r²SCAN run on PbNiTh in F-43m finished: volume of the conventional unit cell (12 atoms) = 290.9 Å³
PET-OMat-S (machine-learned potential) run on GaAl2BSb4 in R3m finished: volume of the conventional unit cell (hexagonal axes) = 652.7 Å³, number of formula units Z = 3